First-principles data

[r2SCAN+rVV10] glassy Si0.65Zn0.17Al0.1B0.08O1.74 (remark: a learned potential made the glass): density = 2.600 g cm⁻³, Young's modulus of elasticity = 60.061 GPa, average cation coordination number = 3.877, mean bond distance = 1.680 Å, per-atom formation energy = -2.757 eV per atom
[r2SCAN] Al2 Ba1 S4 (space group Ama2): density = 2.872 g cm⁻³, nearest-neighbor distance averaged over all atoms = 2.376 Å, a-axis lattice constant = 10.52 Å, b-axis lattice constant = 11.14 Å, lattice parameter c = 6.305 Å, mean S-site bond distance (CN = 2) = 2.250 Å
[r2SCAN] O2 Si1 (space group Pn-3m): density = 3.71 g cm⁻³, decomposition energy (negative if stable) = 338 meV per atom, E_coh = 6.13 eV per atom [measured: O2 Si1 (amorphous): cohesive energy = 1851.5 kJ/mol (298 K, enthalpy of atomisation from thermochemical data); O2 Si1 (α tridymite, C2/c): density = 2270 kg/m³]
[r2SCAN] LiIrO3 (space group Pmma): density = 7.97 g cm⁻³, E_coh = 4.69 eV per atom, density of states at the Fermi energy = 0.291 per eV per atom
[HSEsol] Hg27AsS26 (space group F-43m): density = 7.75 g cm⁻³, decomposition energy (negative if stable) = 24 meV per atom
[r2SCAN+rVV10] Co1 Pr2 Si1 (space group R3m): density = 5.80 g cm⁻³, decomposition energy (negative if stable) = 102 meV per atom, density of states at the Fermi energy = 0.80 per eV per atom
[r2SCAN+rVV10] Cs1 Nd1 Te4 (space group P4/nbm): density = 5.71 g cm⁻³, decomposition energy (negative if stable) = 1 meV per atom
[rVV10] Hf2 S3 Te3 W1 (space group P3m1): density = 7.492 g cm⁻³, nearest-neighbor distance averaged over all atoms = 2.682 Å, a-axis lattice constant = 3.695 Å, lattice parameter c = 19.11 Å, mean W-site bond distance (CN = 3) = 2.477 Å
[r2SCAN] Dy2MgTa2WN6 (space group Cmcm): density = 11.97 g cm⁻³, decomposition energy (negative if stable) = 50 meV per atom
[r2SCAN] chalcopyrite BeCN2 (space group I-42d): density = 3.34 g cm⁻³, decomposition energy (negative if stable) = 131 meV per atom, E_coh = 5.70 eV per atom
[r2SCAN+rVV10] glassy Sn0.51Ga0.38Zn0.11O1.7 (remark: a learned potential made the glass): density = 6.055 g cm⁻³, Young's modulus of elasticity = 125.186 GPa, average cation coordination number = 5.244, mean bond distance = 2.002 Å, per-atom formation energy = -1.826 eV per atom
[r2SCAN] Lu6Mn23 (space group Fm-3m): density = 7.80 g cm⁻³, decomposition energy (negative if stable) = -38 meV per atom, E_coh = 3.57 eV per atom, density of states at the Fermi energy = 0.47 per eV per atom
[r2SCAN+U] Cr2 Cu2 O7 (space group C2/c): density = 4.10 g cm⁻³
[r2SCAN] Mn4 Mo1 Ti5 (space group P4/mmm): density = 6.11 g cm⁻³
[r2SCAN+rVV10] HfSn2O6 (space group I4/mmm): density = 8.77 g cm⁻³, decomposition energy (negative if stable) = 217 meV per atom, E_coh = 5.79 eV per atom
[r2SCAN+rVV10] Ag(C2H6N2S)(CN) (space group P-1): density = 2.39 g cm⁻³
[r2SCAN+rVV10] glassy Hf0.83Al0.12Zr0.05O1.94 (remark: a learned potential made the glass): density = 8.817 g cm⁻³, Young's modulus of elasticity = 156.665 GPa, average cation coordination number = 6.279, mean bond distance = 2.082 Å, per-atom formation energy = -3.674 eV per atom
[r2SCAN+rVV10] amorphous Ge11Se81Te8 (remark: a learned potential made the glass): density = 4.40 g cm⁻³
[r2SCAN] N2 Ta1 W1 (space group R-3m): density = 13.57 g cm⁻³, decomposition energy (negative if stable) = 228 meV per atom, E_coh = 7.08 eV per atom, density of states at the Fermi energy = 0.39 per eV per atom
[a learned potential] glassy Ge0.1As0.2Se0.574S0.126: density = 3.848 g cm⁻³, atomic density (N) = 32.356 atoms/nm³, ⟨r⟩ = 2.404
[r2SCAN+rVV10] glassy Sn0.11As0.14Te0.75 (remark: a learned potential made the glass): density = 5.72 g cm⁻³
[r2SCAN] karrooite (MgTi2O5) (space group Cmcm): density = 3.66 g cm⁻³, decomposition energy (negative if stable) = -2 meV per atom, E_coh = 6.44 eV per atom [measured: density = 3.58 g/cm³]
[r2SCAN+rVV10] glassy Ge0.32Sb0.2Se0.28S0.2 (remark: a learned potential made the glass): density = 4.624 g cm⁻³, Young's modulus of elasticity = 26.789 GPa, ⟨CN⟩ = 2.860, mean bond distance = 2.500 Å, per-atom formation energy = -0.126 eV per atom
[HSE06] zircon-type ScPO4: density = 3.690 g cm⁻³, nearest-neighbor distance averaged over all atoms = 1.637 Å, a-axis lattice constant = 6.599 Å, lattice parameter c = 5.783 Å, average distance between P and its 4 nearest neighbours = 1.531 Å [measured: density = 3.7 g/cm³ (tetragonal), a = 6.578, c = 5.79 Å (tetragonal)]
[r2SCAN] LaAuIn5 (space group P4/mmm): density = 8.423 g cm⁻³, nearest-neighbor distance averaged over all atoms = 3.003 Å, a-axis lattice constant = 4.848 Å, lattice parameter c = 7.631 Å, mean Au-site bond distance (CN = 8) = 2.877 Å
[r2SCAN+rVV10] glassy Ti0.63Al0.2La0.17O1.815 (remark: a learned potential made the glass): density = 4.355 g cm⁻³, Young's modulus of elasticity = 125.795 GPa, average cation coordination number = 5.830, mean bond distance = 2.064 Å, per-atom formation energy = -3.399 eV per atom
[r2SCAN] Hf1 N4 Zr3 (space group P-6m2): density = 8.83 g cm⁻³, decomposition energy (negative if stable) = 31 meV per atom, E_coh = 7.25 eV per atom, density of states at the Fermi energy = 0.12 per eV per atom
[r2SCAN] Bi2 Ca1 O6 (space group P-31m): density = 6.94 g cm⁻³, decomposition energy (negative if stable) = 28 meV per atom, E_coh = 4.11 eV per atom
[r2SCAN] Cr3 La1 (space group I4/mmm): density = 6.04 g cm⁻³, decomposition energy (negative if stable) = 51 meV per atom, E_coh = 3.55 eV per atom, density of states at the Fermi energy = 0.45 per eV per atom
[r2SCAN+rVV10] LiInGeSe4 (space group I-4): density = 4.52 g cm⁻³, decomposition energy (negative if stable) = 8 meV per atom, E_coh = 3.44 eV per atom
[r2SCAN] Fe5Ge (space group C2/m): density = 8.15 g cm⁻³, decomposition energy (negative if stable) = -10 meV per atom, E_coh = 4.61 eV per atom, density of states at the Fermi energy = 0.41 per eV per atom
[r2SCAN] Mn2NF (space group Cm): density = 4.81 g cm⁻³, E_coh = 4.32 eV per atom, density of states at the Fermi energy = 0.034 per eV per atom